{"formula": "HoAlGe", "sg": "Cmcm", "xc": "r2SCAN meta-GGA", "mean Bader charge (Ho) [e]": 1.45, "mean Bader charge (Al) [e]": 0.61, "mean Bader charge (Ge) [e]": -2.06}